trigonal B3As2Sb [P3m1] was studied in PET-OMAD-S (machine-learned potential), where its entropy at 298.15 K equals 111.12 J/(mol K).